Computed values

Task: estimate the r²SCAN result for the Eu-Dy-Pd-In compound EuDyPd2In4 [No. 38].
Answer: convex hull distance ΔE_hull 21 meV per atom, DOS(EF) 0.61 per eV per atom, bare linear specific-heat coefficient γb 11.44 mJ/(mol K²), crystallographic density Dx 9.04 g/cm3 and total magnetization excluding the 4f moments of dysprosium 7.25 μB per formula unit

Task: estimate the r²SCAN result for C40 niobium digermanide (NbGe2).
Answer: phonon entropy at 50 K 5.1 J/(mol K), phonon entropy at 100 K 25.8 J/(mol K), phonon entropy at 200 K 64.8 J/(mol K), phonon entropy at 298 K 92.1 J/(mol K), phonon entropy at 600 K 142.5 J/(mol K) and phonon entropy at 1000 K 180.3 J/(mol K)